| crystal | space group | theory | heat of formation [eV atom⁻¹] | lab value |
|---|---|---|---|---|
| Sr$_5$Pu$_5$O$_{18}$ | P$\bar{1}$, triclinic | r2SCAN+U | -3.20 | - |
| spodumene (LiAlSi$_2$O$_6$) | - | B3LYP | -3.04 | formation enthalpy = -3053.5 kJ/mol (α-spodumene, 298.15 K) |
| NaThTaO$_5$ | P4/nmm, tetragonal | r2SCANh | -3.29 | - |
| K$_2$CuAgHf$_2$Se$_6$ | Amm2, orthorhombic | SevenNet-0 (machine-learned potential) | -1.09 | - |
| Ba$_2$BiO$_4$ | I4/mmm, tetragonal | r²SCAN | -2.23 | - |
| YScO2(O2) | Cm | r²SCAN | -3.15 | - |
| ThNiPH | P4/nmm, tetragonal | r²SCAN | -1.02 | - |
| Dy$_4$GaSbS$_9$ | Aea2, orthorhombic | r2SCAN+D3 | -1.84 | - |
| Y$_3$Au$_2$Zn$_9$ | Immm, orthorhombic | r²SCAN | -0.47 | - |
| Sc$_3$MoN$_4$ | P2/c, monoclinic | r²SCAN | -1.78 | - |
| CrHfSbO$_6$ | P$\bar{3}$1c, trigonal | r2SCAN+U | -2.59 | - |
| LaAu$_4$ | I4/mmm, tetragonal | r²SCAN | -0.64 | - |
| BaTaO$_2$N | P4mm, tetragonal | r²SCAN | -2.61 | - |
| LiIn5O8 | F-43m | r²SCAN | -1.82 | - |
| YAuPd$_4$ | F$\bar{4}$3m, cubic | r²SCAN | -0.63 | - |
| MgPbS$_2$ | R$\bar{3}$m, rhombohedral | r2SCAN+rVV10 | -1.18 | - |